Within HSE06, monoclinic Li3Ag9Au4Te8 [C2] is found to have a computed direct band gap of 0.74 eV and a computed band gap in the presence of spin-orbit coupling of 0.64 eV.